Formula & Space group & Theory & Heat of formation [eV per atom] \\
\hline
orthorhombic Nd3 O7 Ta1 & C222$_{1}$, #20 & DFT-r2SCAN & -3.58 \\
monoclinic Li2 Ni1 P2 & P2$_{1}$/c, #14 & r²SCAN+rVV10 & -0.69 \\